DFT results

With r2SCAN, we obtain for Mg3InB5 in P-3m1 a magnetic moment of 0.00 μB per formula unit. Calculations on CaAuP in P63/mmc with r2SCAN+rVV10 yield a total spin moment of 0.00 μB per formula unit. With PBEsol+SOC, we obtain for LuMn2Ge2 in I4/mmm (remark: other calculations of this phase find no net moment) a net magnetisation per formula unit of 3.79 μ_B. With HSE06, we obtain for BiFeO3 in Pm a total magnetic moment of 0.00 μB per formula unit. Calculations on LiCu2Bi7Sb2 in R3m with r2SCAN+rVV10 yield a magnetic moment of 0.00 μB per formula unit. Calculations on Magnéli phase W10O29 with r2SCAN+U yield a total magnetization of 0.24 μB per formula unit. With BEEF-vdW, we obtain for Hf4Mn2Fe3Co3 in P-1 (remark: another spin order may be lower) a total magnetic moment of 8.62 μB per formula unit. With PBE, we obtain for BaB2O3F2 in P3 a magnetic moment of 0.00 μB per formula unit. Calculations on η-carbide W6Fe6C with r2SCAN yield a total magnetic moment of 14.07 μB/formula unit. Calculations on Ge3P4 in P-43m with r2SCAN yield a net moment per formula unit of 0.00 μB. With r2SCAN, we obtain for MnFe4Pt3 in Pm a total spin moment per formula unit of 0.00 μB. Calculations on D022 VPt3 in I4/mmm with PBEsol yield a total magnetic moment of 0.45 μB/formula unit. Calculations on Y2Zr2N3 in R-3m with PBEsol yield a net magnetisation per formula unit of 0.00 μ_B. Calculations on Nb2PdIn in Pmma with r2SCAN yield a total magnetization of 0.00 μB per formula unit. Calculations on Bi2MnTe4 in R-3m with vdW-DF-cx yield a net magnetic moment of 0.00 μB/formula unit. With r2SCAN, we obtain for LiZrPd6 in Fm-3m a magnetic moment of 0.00 μB/formula unit. With r2SCAN, we obtain for Fe2BP3O12 in P63/m (remark: in its own antiferromagnetic order) a total magnetic moment of 0.00 μB/formula unit. Calculations on NaAg2F4 in I4/mmm with r2SCAN yield a magnetic moment per formula unit of 0.00 μB. With r2SCAN, we obtain for Rb2PbCl6 in Fm-3m a magnetic moment of 0.00 μB per formula unit. With r2SCAN, we obtain for Ti5Sn2Si in I4/mcm a magnetic moment of 0.00 μB per formula unit. Calculations on BiMnIn2Se6 in C2/c with r2SCAN+rVV10 yield a total spin moment of 4.0 μB/formula unit. With OFR2, we obtain for MnRhCoAl in F-43m (remark: other calculations of this phase find no net moment) a magnetic moment per formula unit of 4.06 μB. With r2SCAN, we obtain for Mg2CuAl3 in P63/mmc a magnetic moment of 0.00 μB per formula unit. Calculations on B25C6N25 in Pm with HSE06 yield a net moment of 0.00 μB/formula unit. Calculations on V3Zn in Pm-3m with LAK (remark: another spin order may be lower) yield a net magnetisation per formula unit of 1.85 μ_B. With r2SCAN, we obtain for CsAlGeO4 in P21 a magnetic moment per formula unit of 0.00 μB. With N12, we obtain for Cs2Ni2CoS4 in Fmmm (remark: another spin order may be lower) a total magnetization of 1.00 μB per formula unit. Calculations on C4H10Cl4MoO2 in Cc with r2SCAN+rVV10 yield a magnetic moment per formula unit of 2.00 μB. With r2SCAN, we obtain for Cu3GeO4 in R3m (remark: the magnetic order is undecided) a magnetic moment of 1.00 μB per formula unit. With r2SCAN+rVV10, we obtain for BiCdO2I in P4/mmm a net moment of 0.00 μB/formula unit. With r2SCAN, we obtain for KCuWS4 in I-4 a net moment of 0.00 μB/formula unit. Calculations on WVS3Se in P3m1 with HSEsol (remark: another spin order may be lower) yield a total magnetization of 1.01 μB per formula unit.